Calculated properties

1. Zr3SiO8 in I-42m, point defect N_O, 8i position, fractional coordinates 0.2, 0.2, 0.42: r2SCAN with HSE06 band edges number of unpaired electrons per defect of charge +3 0.00, number of unpaired electrons per defect of charge +2 1, number of unpaired electrons per defect of charge +1 0.00, number of unpaired electrons per defect of charge 0 1, number of unpaired electrons per defect of charge -1 0.00
2. Cs2NaErCl6 in Fm-3m, point defect O_Cl: r2SCAN+rVV10 with HSE06 band edges number of unpaired electrons per defect of charge +1 0.00, number of unpaired electrons per defect of charge 0 1, number of unpaired electrons per defect of charge -1 0.00
3. CuMgVO4 in Cmcm, point defect Si_V: r2SCAN with HSE06 band edges number of unpaired electrons per defect of charge 0 1, number of unpaired electrons per defect of charge -1 0.00
4. BaMg2Bi2 in P-3m1, point defect Fe_Mg: r2SCAN+rVV10 with HSE06 band edges number of unpaired electrons per defect of charge +1 5, number of unpaired electrons per defect of charge 0 4, number of unpaired electrons per defect of charge -1 3
5. LaTa3O9 in C2/m, point defect W_Ta, 4i position, fractional coordinates 0.25, 0, 0.73: r2SCAN with HSE06 band edges (remark: further charges may be stable) number of unpaired electrons per defect of charge +1 0.00, number of unpaired electrons per defect of charge 0 1
6. Zn4B6O13 in I-43m, interstitial B: r2SCAN with HSE06 band edges (remark: further charges may be stable) number of unpaired electrons per defect of charge +3 0.00, number of unpaired electrons per defect of charge +2 1, number of unpaired electrons per defect of charge +1 0.00, number of unpaired electrons per defect of charge 0 1